Computed values

When Sc2CuAg in P4/mmm is calculated with LDA, the volume of the unit cell (Z = 1) is 69.32 Å³. When BiCu16Ga15Te16S16 in P1 is calculated with r2SCANh, the unit cell volume (64 atoms) is 1464 Å³. When VB in Fm-3m, No. 225 is calculated with PBEsol, the unit-cell volume (Z = 4) is 76.63 Å³. We ran r2SCAN on Ce2FeZn6 in Fm-3m and found that its unit-cell volume is 689.0 Å³ and its number of atoms in the cell is 36. We ran PET-OMAD-S (machine-learned potential) on GaInSc₄N₆ in Pm, No. 6 and found that its unit cell volume is 133.4 Å³ and its number of formula units Z is 1. When WNbC in P4/nmm, No. 129 is calculated with r2SCAN, the conventional cell volume (Z = 2) is 78.60 Å³. We ran r2SCAN+rVV10 on Pb₂Cs₂Te₃ in C2/c, No. 15 and found that its unit cell volume (28 atoms) is 1199 Å³. When SbI₃ in P6₃, No. 173 is calculated with PET-MAD-S 1.6+D3(BJ) (machine-learned potential), the unit-cell volume is 328.0 Å³, the number of atoms in the cell is 8 and the volume per atom is 41.00 Å³. We ran r2SCAN+U+rVV10 on CuMoTeO6 in P-421m and found that its unit cell volume is 231.1 Å³ and its number of formula units Z is 2. When TaOS in Cmmm, No. 65 is calculated with r2SCAN, the conventional cell volume is 184.0 Å³ and the number of formula units Z is 4. We ran r2SCAN on AlGaAsP in R3m, No. 160 and found that its unit cell volume (hexagonal axes) is 258.8 Å³ and its number of formula units Z is 3. We ran PBEsol on HgBaAsH in P4/nmm, No. 129 and found that its unit cell volume is 172.9 Å³ and its number of atoms in the cell is 8. When Cu₂NiSi in Fmmm, No. 69 is calculated with PBEsol, the unit cell volume is 177.3 Å³ and the number of formula units Z is 4. We ran r2SCAN on TaMn₂N₃ in Cc, No. 9 and found that its conventional cell volume (Z = 4) is 310.1 Å³ and its volume per atom is 12.92 Å³. We ran LDA+SOC on 3R-MoS₂ and found that its cell volume V (hexagonal axes, 9 atoms) is 152.1 Å³. We ran SevenNet-0 (machine-learned potential) on β-ZnB₄O₇ and found that its volume of the unit cell (Z = 4) is 373.0 Å³. When SnPb₃S₄ in P2₁/m, No. 11 is calculated with r2SCAN+rVV10, the unit cell volume is 412.7 Å³ and the number of atoms in the cell is 16. When Ni₃Mg₄O₈ in Cmmm, No. 65 is calculated with HSE06, the cell volume (Z = 2) is 285.9 Å³. When ScLuLa₆O₂ in Fm-3m, No. 225 is calculated with rMS-RPBEl, the conventional cell volume (Z = 4) is 1086 Å³. When NF₇C in P2₁/c, No. 14 is calculated with HSE06+D3, the volume of the conventional unit cell is 558.4 Å³ and the number of atoms in the cell is 36. We ran optPBE-vdW on RuZr₄ in I4/m, No. 87 and found that its volume of the unit cell (Z = 2) is 208.3 Å³. When La₂GeCl₂ in R-3m, No. 166 is calculated with r2SCAN+rVV10, the volume of the unit cell (hexagonal axes, 15 atoms) is 459.0 Å³. We ran r2SCAN on NaAuIn2 in Cmcm and found that its unit cell volume (16 atoms) is 369.6 Å³. We ran r2SCAN-L on RePt5 in P-62m and found that its unit cell volume is 92.91 Å³ and its number of formula units Z is 1.